Calculated properties

Within BEEF-vdW, NbRh3 (Pm-3m) is found to have a formation energy of -0.5 eV per atom.
gold tantalum selenide (AuTaSe) (Pnma, no. 62) was studied in r2SCAN+rVV10, where its formation energy equals -0.3 eV per atom.
Within PBEsol, Mg$_2$Y$_2$Rh$_4$SnSi$_3$ (C2/m, no. 12) (P-1 order with 46% unlike pairs) is found to have a formation energy of -0.8 eV per atom.
orthophosphoric acid (P2$_1$/c, no. 14) was studied in r2SCAN+D4, where its formation energy equals -1.6 eV per atom. In the lab, it shows a formation enthalpy of -1279 kJ/mol, or -1.657 eV/atom (monoclinic).
Within r2SCAN+rVV10, CaPb2SnS4 (P2/m) is found to have a formation energy of -1.1 eV per atom.
scandium indium aluminum nitride (ScInAlN$_3$) (P3m1, no. 156) was studied in PBEsol, where its formation energy equals -1.0 eV per atom.
ThU4O10 (C2) was studied in r2SCAN+U, where its formation energy equals -3.8 eV per atom.
Within r2SCAN, intermetallic Sr$_2$Au$_3$InAl$_4$ (P-4m2, no. 115) is found to have a formation energy of -0.6 eV per atom.
Within r2SCAN, Y3Fe2Si4 (C2/m) is found to have a formation energy of -0.7 eV per atom.
intermetallic SrAl$_4$Ga$_2$ (Pmm2, no. 25) was studied in HSE06 (remark: doubtful: it includes the strain energy of another functional's geometry), where its formation energy equals -0.2 eV per atom.
Within r2SCAN, NbN (P-62m) is found to have a formation energy of -1.4 eV per atom. Experiment gives NbN (hexagonal) a formation enthalpy of -55.9 kcal/mol (298 K).
Within OFR2, Y2CAt2 (P-3m1) (remark: doubtful: it includes the strain energy of another functional's geometry) is found to have a formation energy of -1.1 eV per atom.
Within r2SCAN, intermetallic CuZn$_3$ (P6$_3$/mmc, no. 194) is found to have a formation energy of -0.1 eV per atom. When CuZn3 (phase not stated) is measured, the formation enthalpy is -30.1 kJ/mol (298 K).
intermetallic Pt$_2$AgZn$_3$ (P4/mmm, no. 123) was studied in r2SCAN, where its formation energy equals -0.4 eV per atom.
ordered Sn$_{0.25}$Ge$_{0.75}$Se (I4/mmm, no. 139) was studied in PBEsol, where its formation energy equals -0.3 eV per atom.
Within r2SCAN, Ga$_{27}$As$_{25}$N$_2$ (P1, no. 1) is found to have a formation energy of -0.4 eV per atom.